Within PBEsol, with HSE06's band energies, Cu2Al2Te3S in C2 is found to have an acoustic phonons' share of the holes' resistance, to the nearest 5% of 5 %, a momentum relaxation time of holes of 85 fs, a hole mobility from full matrix elements, along the best axis of 470 cm²/(V s), a size of the Seebeck coefficient with 10¹⁸ holes per cm³, by that model of 370 μV/K, a holes' density-of-states mass on HSE06's bands of 0.52 mₑ and a weighted hole mobility, the mobility times the density-of-states mass to the power 3/2 of 110 cm²/(V s).